Calculated properties

compound, space group, case, theory, remark, result
Pb2Cl3F, C2/m, -, r²SCAN+rVV10, -, energy separation ΔE to the next valence band 0.04 eV
Cu2Ge3O8, C2/m, -, r²SCAN, -, largest local moment 0.69 μB; net magnetization 0.00 T; E(lowest non-FM order) − E(FM) -5 meV per magnetic atom
ScHf3Ti5, P-62m, -, r²SCAN, -, calculated band-gap energy 0.0 eV
monolayer SnSe2 stacked on monolayer ZnPS3, -, -, r²SCAN+rVV10, -, E_bind 12.9 meV Å⁻²; d_interlayer 3.54 Å; potential step due to the interface dipole -0.00587 eV
WSbBi, I4/mmm, "ε_[001] = +0.8%, uniaxial", r²SCAN+rVV10, -, avg. transverse strain εT -0.092 %
PuF5 (plutonium pentafluoride), I4/m, -, r²SCAN+rVV10, -, mean Bader effective charge QB of Pu 2.96 e; mean Bader effective charge QB of F -0.59 e
V2FePt3, Cmmm, "(010) surface, 5.7 Å film", HISS, not the ground state; doubtful, electron work function 4.8 eV
amorphous aluminum strontium oxide (Sr/(Al+Sr) = 0.28), -, -, r²SCAN+rVV10, a learned potential made the glass, density 3.49 g/cm3
SiC, Cmmm, at 6 GPa, PET-MAD-S 1.6+D3(BJ) (machine-learned potential), -, lowest ω_opt(Γ) (< 0 if imaginary) 274.0 cm⁻¹
Sc4NSe3, Cmmm, -, r²SCAN, -, unscreened free-carrier plasma energy ħω_p 2.68 eV; minimum unscreened ħω_p over polarizations 2.09 eV; lowest volume plasmon energy Ep 19.04 eV; solar absorptance αs (opaque) 60 %; visible transmittance T_vis at a film thickness of 10 nm 56 %; hyperbolic spectral bandwidth Δ(ħω) 0.00 eV
Ag2ZnSbS4, I-4, -, r²SCAN, -, 5p orbital population per Sb atom (occupied states) 2.3; 3p orbital population per S atom (occupied states) 4.9; occupied S 3p band center relative to the Fermi level -3.68 eV
PtFr2Sb2(110) slab, Cmcm, -, r²SCAN+rVV10, -, E_surf 0.2 J/m²
ReWS3Te, P3m1, -, HSE06+D3(BJ), -, calculated band-gap energy 0.0 eV
BaCu2Te2, Pnma, "(001) surface, ending in Ba over Te, from the bulk band edges", HSE06, -, E_vac − E_CBM 2.1 eV
Ba(NH2)2 (barium amide), I41/amd, -, r²SCAN shifted to the HSE06 gap, -, n(E ⊥ c) at 589 nm 1.64; refractive index nc at 589 nm 1.65
Pd6SbTe2, I4mm, +0.5% (001) biaxial strain, MS-PBEl, -, electronic DOS in a window of about ±0.2 eV centered on the Fermi energy 0.491 states/eV per atom
Mo4W2Nb, Fmmm, -, PET-OMat-S (machine-learned potential), without LO-TO splitting, highest-frequency Γ mode without LO–TO splitting 246 cm⁻¹
RuNbTe, R-3m, -, r²SCAN+rVV10, -, 4d orbital population per Ru atom (occupied states) 7.3; occupied Ru 4d band center relative to the Fermi level -2.76 eV; 4d orbital population per Nb atom (occupied states) 4.1; occupied Nb 4d band center relative to the Fermi level -2.63 eV; 5s orbital population per Te atom (occupied states) 1.7; occupied Te 5s band center relative to the Fermi level -12.07 eV
C8H12CdN6O4S2, P21/c, -, r²SCAN+rVV10, -, 2p orbital population per N atom (occupied states) 3.8; centroid of the occupied N 2p PDOS (E_VBM = 0) -4.58 eV; 1s orbital population per H atom (occupied states) 0.4; centroid of the occupied H 1s PDOS (E_VBM = 0) -7.75 eV; 3p orbital population per S atom (occupied states) 4.5; centroid of the occupied S 3p PDOS (E_VBM = 0) -1.45 eV
Fe16SiC4, C2/m, -, r²SCAN, -, zz component of the Si electric-field-gradient tensor in its principal axis system 1.38 ×10²¹ V/m²; Si quadrupolar asymmetry parameter ηQ 0.42; zz component of the C electric-field-gradient tensor in its principal axis system 1.18 ×10²¹ V/m²; C quadrupolar asymmetry parameter ηQ 0.17
MgNi2O4, Cm, -, r²SCAN+U, -, bandgap pressure coefficient αP -4.8 meV/GPa; calculated change in band gap per unit volumetric strain 0.86 eV; d(log moment)/d(log volume) 0.73; bulk modulus 178 GPa
CuC3N2H4Cl3, P-1, -, r²SCAN+rVV10 shifted to the HSE06 gap, -, refractive index at 589 nm in a direction 34° from the a axis 1.64; refractive index at 589 nm in a direction 62° from the a axis 2.01; principal index of refraction at λ = 589 nm with vibration direction 24° from c 2.15
Ca5Rh2Au2, Cmce, -, r²SCAN, -, Rh–Rh nearest-neighbor distance 2.60 Å; Ca–Rh nearest-neighbor distance 3.00 Å; Ca–Au nearest-neighbor distance 3.04 Å
ordered La3GeTe1.5Se0.5(001) slab, C2/m, "outermost layer La, subsurface Te, La and Ge", r²SCAN+rVV10, -, electron work function 2.9 eV